Simulation summary

With PBE0, we obtain for a Mg$_\text{B}$-Va$_\text{B}$ pair in h-BN (remark: Mg_B–v_B(-3) may not be converged; Mg_B–v_B(-4) may not be converged; Mg_B–v_B can rearrange into a lower defect) a transition level above valence band (-3/-4) of 5.68 eV. With hybrid DFT (HSE06), we obtain for a Va$_\text{Al}$ center in orthorhombic strontium gallium aluminum selenide (Sr$_{2}$GaAlSe$_{5}$) (Cmc2$_{1}$) (remark: further charges may be stable) a transition level above valence band (-2/-3) of 1.27 eV and a transition level below conduction band (-2/-3) of 1.00 eV.